{"formula": "hcp Rh", "sg": "P63/mmc", "xc": "DFT-LDA", "lowest optical phonon frequency at Γ (imaginary shown as negative) [1/cm]": 161.5, "average linear thermal expansion coefficient at 300 K [×10⁻⁶ K⁻¹]": 7.280, "in-plane (⊥ c) coefficient of linear thermal expansion at 300 K [×10⁻⁶ K⁻¹]": 7.044, "linear thermal expansion coefficient parallel to the c axis at 300 K [×10⁻⁶ K⁻¹]": 7.751, "Grüneisen γ(300 K)": 2.264, "heat capacity at constant pressure (300 K) [J/(mol K)]": 24.84, "experimental value": "Rh (Fm-3m): linear thermal expansion coefficient = 8 10⁻⁶/K (at STP), linear thermal expansion coefficient = 8 10⁻⁶/K (273 to 373 K); Rh (fcc, Fm-3m): linear thermal expansion coefficient = 8.4 10⁻⁶/K, Grüneisen parameter = 2.2; Rh (phase not stated): heat capacity = 25 J/(mol K) (273 to 373 K, mean over range)"}
{"formula": "YAsS4", "sg": "#2", "xc": "r2SCAN+rVV10", "50 K vibrational entropy [J/(mol K)]": 20.4, "100 K vibrational entropy [J/(mol K)]": 58.2, "200 K vibrational entropy [J/(mol K)]": 127.2, "298 K vibrational entropy [J/(mol K)]": 177.6, "600 K vibrational entropy [J/(mol K)]": 276.0, "1000 K vibrational entropy [J/(mol K)]": 351.0}
{"formula": "non-crystalline Si0.61Al0.15Mg0.13B0.11O0.764N0.651", "xc": "r2SCAN+rVV10", "remark": "a learned potential made the glass", "S_vib at T = 300 K [k_B per atom]": 1.46, "energy of zero-point motion [meV per atom]": 105}
{"formula": "α-Bi2O3", "sg": "P21/c", "xc": "r2SCAN+rVV10, quasi-harmonic to first order, at constant pressure, with the electrons' part, if any", "heat capacity at constant pressure at 300 K (r2SCAN) [J/(mol K)]": 108.0, "experimental value": "heat capacity = 27.125 cal/(mol K) (α, 298 K)"}
{"formula": "Na2MnP2O7", "sg": "#2", "xc": "r2SCAN+U", "constant-volume heat capacity (Cv, 50 K) [J/(mol K)]": 44, "constant-volume heat capacity (Cv, 100 K) [J/(mol K)]": 103, "constant-volume heat capacity (Cv, 200 K) [J/(mol K)]": 172, "constant-volume heat capacity (Cv, 298 K) [J/(mol K)]": 209, "constant-volume heat capacity (Cv, 600 K) [J/(mol K)]": 263, "constant-volume heat capacity (Cv, 1000 K) [J/(mol K)]": 284}
{"formula": "K2Ba2Mg7Ga4F24", "sg": "#227", "xc": "a learned potential, quasi-harmonic to first order, at constant pressure, without any electrons' part, on a structure that the potential relaxed and DFT didn't", "heat capacity at constant pressure at 300 K by a learned potential [J/(mol K)]": 878}
{"formula": "Li2RhGa", "sg": "F-43m", "xc": "r2SCAN, harmonic", "ω_upper/ω_lower of the lowest phonon gap (r2SCAN, 1 if none)": 1.12, "E_ZPE (r2SCAN) [meV per atom]": 47.3, "lattice vibrational entropy (r2SCAN, T = 298 K) [J/(mol K)]": 104.0}
{"formula": "Ir2Ni", "sg": "#164", "case": "biaxially strained by -1.5% in the (11-20) plane", "xc": "PBEsol+DMFT", "Sommerfeld coefficient [mJ/(mol K²)]": 9.849}